Calculated properties

orthorhombic CdBaSiS4 in #40
functional: PBEsol, for one domain at 0 K
magnitude of the longitudinal piezoelectric coefficient d33 along c: 1.4 pC/N